First-principles data

monoclinic Na2Zn3SnAs4 (Cm, #8) | DFT-r2SCAN | E_above_hull: 19 meV atom⁻¹ | cohesive energy: 2.54 eV per atom | total density of states (TDOS) at EF: 0.007 per eV per atom | Sommerfeld constant without mass enhancement: 0.18 mJ/(mol K²) | density ρ: 4.87 g cm⁻³ | energy of formation including the spin-orbit interaction: -0.410 eV per atom
tetragonal Y2NiZnC (P4/mmm, #123) | DFT-r2SCAN | E_above_hull: 76 meV atom⁻¹ | cohesive energy: 4.77 eV per atom | total density of states (TDOS) at EF: 0.75 per eV per atom | Sommerfeld constant without mass enhancement: 8.85 mJ/(mol K²) | density ρ: 5.76 g cm⁻³